Simulation summary

r2SCAN+rVV10 gives hexagonal Rb3Cs3Se2S4 (space group P-62m) a volumetric mass density of 3.44 g/cc, an energy above the lowest-energy combination of other phases of 45 meV atom⁻¹ and a crystal binding energy relative to isolated atoms of 2.97 eV per atom.